Computed values

Formula & Symmetry & Method & Hydrostatic charge constant (d$_h$) [pC/N] & Highest piezoelectric charge constant in shear [pC/N] & k²_max (thickness-shear mode) [%] \\
\hline
magnesium zinc beryllium oxide (MgZn$_2$BeO$_4$) & I$\bar{4}$2m & r²SCAN & 0.0 & 10.5 & 8.6 \\